{"compound": "CsInAs", "space_group": "C2/m, no. 12", "method": "TM", "enthalpy of formation [eV/atom]": -0.4}
{"compound": "NaLuTe₂", "space_group": "R3̄m, no. 166", "method": "HSE06", "enthalpy of formation [eV/atom]": -1.5}
{"compound": "Nb₃Pd", "space_group": "Pm3̄n, no. 223", "method": "rSCAN", "enthalpy of formation [eV/atom]": -0.2}
{"compound": "Ba₂Ni₃", "space_group": "P3̄m1, no. 164", "method": "r²SCAN", "enthalpy of formation [eV/atom]": 0.0}
{"compound": "Au₆GaSi", "space_group": "P1̄, no. 2", "method": "r²SCAN", "enthalpy of formation [eV/atom]": 0.0}
{"compound": "Y₄Pt₃", "space_group": "R3̄, no. 148", "method": "r²SCAN", "enthalpy of formation [eV/atom]": -1.2}
{"compound": "Y₂Ni₃PtSi₄", "space_group": "P4̄m2, no. 115", "method": "r²SCAN", "enthalpy of formation [eV/atom]": -1.0}
{"compound": "ErTlSe2", "space_group": "R-3m", "method": "PBEsol", "enthalpy of formation [eV/atom]": -1.3}
{"compound": "CsRb₃H₄Po₄", "space_group": "Imm2, no. 44", "method": "PBEsol", "enthalpy of formation [eV/atom]": -0.5}
{"compound": "Li2VWO6", "space_group": "P1", "method": "r2SCAN+U", "enthalpy of formation [eV/atom]": -2.4}
{"compound": "titanium nickelide", "space_group": "P31m, no. 157", "method": "r²SCAN", "enthalpy of formation [eV/atom]": -0.4, "measured": "TiNi (phase not stated): formation enthalpy = -66.53 kJ/mol (298 K)"}
{"compound": "GaAlO₃", "space_group": "R3̄, no. 148", "method": "r²SCAN", "enthalpy of formation [eV/atom]": -2.7}
{"compound": "YAgO", "space_group": "P4/nmm, no. 129", "method": "PBEsol", "enthalpy of formation [eV/atom]": -2.1}
{"compound": "MgZnBi₄Se₈", "space_group": "R3m, no. 160", "method": "SOGGA", "remark": "doubtful: it includes the strain energy of another functional's geometry", "enthalpy of formation [eV/atom]": -0.4}
{"compound": "Ga7N3As4", "space_group": "R3m", "method": "r2SCAN+SOC", "remark": "doubtful: it includes the strain energy of another functional's geometry", "enthalpy of formation [eV/atom]": -0.2}
{"compound": "AgSnTe3", "space_group": "C2/m", "method": "r2SCAN+rVV10", "enthalpy of formation [eV/atom]": -0.1}